DFT results

Task: estimate the r²SCAN+rVV10 result for anti-Ruddlesden-Popper Ba4Sb2O.
Answer: electric field gradient V_zz at Sb -4.91 ×10²¹ V/m², η_Q(Sb) 0.00, magnitude of the Sb quadrupole coupling constant 64.4 MHz, highest-frequency Sb NQR line 19.3 MHz, electric field gradient V_zz at O 5.10 ×10²¹ V/m² and η_Q(O) 0.00

Task: estimate the r2SCAN meta-GGA result for SrFe2C2 (I4/mmm).
Answer: electric field gradient V_zz at Sr -8.56 ×10²¹ V/m², η_Q(Sr) 0.00, magnitude of the Sr quadrupole coupling constant 63.1 MHz, highest-frequency Sr NQR line 10.5 MHz, electric field gradient V_zz at Fe 5.25 ×10²¹ V/m² and η_Q(Fe) 0.00

Q: What does r2SCAN meta-GGA give for BaCuSn2 (No. 65)?
A: The electric field gradient V_zz at Ba is -2.67 ×10²¹ V/m², the η_Q(Ba) is 0.67, the magnitude of the Ba quadrupole coupling constant is 15.3 MHz, the highest-frequency Ba NQR line is 8.18 MHz, the electric field gradient V_zz at Cu is -1.60 ×10²¹ V/m² and the η_Q(Cu) is 0.32.

Task: estimate the r2SCAN meta-GGA result for ScZrRuAl (No. 99).
Answer: electric field gradient V_zz at Al -0.18 ×10²¹ V/m², η_Q(Al) 0.00, magnitude of the Al quadrupole coupling constant 0.628 MHz and highest-frequency Al NQR line 0.188 MHz

Task: estimate the r²SCAN+rVV10 result for SrYAuTeSe2 (Cmcm).
Answer: electric field gradient V_zz at Te -19.0 ×10²¹ V/m², η_Q(Te) 0.34, electric field gradient V_zz at Se 19.3 ×10²¹ V/m² and η_Q(Se) 0.16

Task: estimate the r2SCAN meta-GGA result for Li3Y2AlS6 (No. 12).
Answer: electric field gradient V_zz at Y 2.15 ×10²¹ V/m², η_Q(Y) 0.09, electric field gradient V_zz at Al -0.31 ×10²¹ V/m², η_Q(Al) 0.46, magnitude of the Al quadrupole coupling constant 1.11 MHz and highest-frequency Al NQR line 0.322 MHz

Q: What does r²SCAN+U give for SrCaV2O6 (Pmc21)?
A: The electric field gradient V_zz at Sr is -3.80 ×10²¹ V/m², the η_Q(Sr) is 0.31, the magnitude of the Sr quadrupole coupling constant is 28.0 MHz, the highest-frequency Sr NQR line is 4.64 MHz, the electric field gradient V_zz at Ca is -1.60 ×10²¹ V/m² and the η_Q(Ca) is 0.41.

Task: estimate the r2SCAN meta-GGA result for Ba3CaSn2O6 (No. 164).
Answer: electric field gradient V_zz at Ca -1.22 ×10²¹ V/m², η_Q(Ca) 0.00, magnitude of the Ca quadrupole coupling constant 1.21 MHz, highest-frequency Ca NQR line 0.259 MHz, electric field gradient V_zz at Sn -25.6 ×10²¹ V/m² and η_Q(Sn) 0.00

Q: What does r2SCAN meta-GGA give for Tl2GeTe3O12 (R-3m)?
A: The electric field gradient V_zz at Te is -15.9 ×10²¹ V/m² and the η_Q(Te) is 0.22.

Task: estimate the r2SCAN meta-GGA result for TiFeNi2 (No. 123).
Answer: electric field gradient V_zz at Ti 0.63 ×10²¹ V/m², η_Q(Ti) 0.00, magnitude of the Ti quadrupole coupling constant 3.75 MHz, highest-frequency Ti NQR line 0.804 MHz, electric field gradient V_zz at Fe 2.94 ×10²¹ V/m² and η_Q(Fe) 0.00

Q: What does r²SCAN+rVV10 give for K2PbI4 (Cmmm)?
A: The electric field gradient V_zz at K is -0.53 ×10²¹ V/m², the η_Q(K) is 0.33, the magnitude of the K quadrupole coupling constant is 0.775 MHz, the highest-frequency K NQR line is 0.394 MHz, the electric field gradient V_zz at Pb is 2.87 ×10²¹ V/m² and the η_Q(Pb) is 0.62.

Task: estimate the r²SCAN+U result for Cu3CoO6 (Cmmm).
Answer: electric field gradient V_zz at Co 7.70 ×10²¹ V/m², η_Q(Co) 0.56, magnitude of the Co quadrupole coupling constant 78.2 MHz and highest-frequency Co NQR line 16.2 MHz

Q: What does r2SCAN meta-GGA give for SrIr2Sn2 (No. 129)?
A: The electric field gradient V_zz at Sr is 1.94 ×10²¹ V/m², the η_Q(Sr) is 0.00, the magnitude of the Sr quadrupole coupling constant is 14.3 MHz and the highest-frequency Sr NQR line is 2.38 MHz.

Task: estimate the r2SCAN meta-GGA result for CaPdAl9 (P63/mmc).
Answer: electric field gradient V_zz at Ca -0.91 ×10²¹ V/m², η_Q(Ca) 0.00, magnitude of the Ca quadrupole coupling constant 0.895 MHz, highest-frequency Ca NQR line 0.192 MHz, electric field gradient V_zz at Pd -1.79 ×10²¹ V/m² and η_Q(Pd) 0.00

Task: estimate the r²SCAN+rVV10 result for AgAu2GeSe4 (No. 23).
Answer: electric field gradient V_zz at Ge 1.55 ×10²¹ V/m², η_Q(Ge) 0.60, magnitude of the Ge quadrupole coupling constant 7.32 MHz and highest-frequency Ge NQR line 1.18 MHz

Q: What does r²SCAN+rVV10 give for NaTlThCl6 (No. 163)?
A: The electric field gradient V_zz at Na is 0.04 ×10²¹ V/m², the η_Q(Na) is 0.00, the magnitude of the Na quadrupole coupling constant is 0.101 MHz, the highest-frequency Na NQR line is 0.051 MHz, the electric field gradient V_zz at Tl is 1.29 ×10²¹ V/m² and the η_Q(Tl) is 0.00.